First-principles data

| Crystal | Space group | System | Theory | Remark | Highest phonon wavenumber at q = 0 (without LO–TO splitting) [cm⁻¹] |
|---|---|---|---|---|---|
| tetragonal AgIn$_{3}$As$_{2}$S$_{2}$ | P$\bar{4}$m2, no. 115 | - | vdW-DF-C09 | without LO-TO splitting | 283 |
| hexagonal Zr$_{2}$N$_{2}$Se | P6$_{3}$/mmc, no. 194 | biaxially strained by +1% in the (0001) plane | DFT (r2SCAN) | without LO-TO splitting | 656 |
| hexagonal Ag$_{5}$Sn intermetallic | P$\bar{6}$2m, no. 189 | (0001) in-plane biaxial strain of +2%, no out-of-plane cell relaxation | DFT-PBEsol | without LO-TO splitting | 153 |
| MoWSi4 | Cmmm | on the lattice of MoWGe4 | DFT (r2SCAN) | without LO-TO splitting | 368 |
| AgVF5 | C2/c | - | r2SCAN+U | has imaginary modes; without LO-TO splitting | 668 |
| cubic CaNbOsGa intermetallic | F$\bar{4}$3m, no. 216 | - | DFT-PBEsol | without LO-TO splitting | 281 |
| monoclinic zirconium hafnium oxide ZrHf$_{2}$O$_{6}$ | Cm, no. 8 | - | DFT-PBEsol | without LO-TO splitting | 756 |
| hexagonal cesium iridium hydride Cs$_{3}$Ir$_{2}$H$_{9}$ | P6$_{3}$/mmc, no. 194 | - | DFT (r2SCAN) | without LO-TO splitting | 2129 |
| C4H14F5N2Sc | Ibam | - | r2SCAN+rVV10 | without LO-TO splitting | 3486 |
| monoclinic Y$_{2}$AsPSe$_{8}$ | C2, no. 5 | - | SevenNet-0+D3(BJ) (machine-learned potential) | doubtful: it relaxed to a cell whose proportions differ from the given one's by over 8%; without LO-TO splitting | 384 |
| NaRhF₆ | R3̄ | -0.8% biaxial strain in the (0001) plane | DFT (r2SCAN) | without LO-TO splitting | 649 |
| triclinic Be$_{2}$ScWS$_{3}$O$_{3}$ | P1, no. 1 | - | PET-OMAD-S (machine-learned potential) | without LO-TO splitting | 773 |